Computed values

Crystal  Symmetry  Method  Vibrational contribution to the entropy at 50 K [J/(mol K)]  Vibrational contribution to the entropy at 100 K [J/(mol K)]  Vibrational contribution to the entropy at 200 K [J/(mol K)]  Vibrational contribution to the entropy at 298 K [J/(mol K)]  Vibrational contribution to the entropy at 600 K [J/(mol K)]  Vibrational contribution to the entropy at 1000 K [J/(mol K)]
orthorhombic Zr2O9As2  #64  r2SCAN  14  62  165  250  437  593
β-NaFeO2-type MgSiN2  -  r2SCAN  0.8  5.2  23.2  43.2  95.6  141.6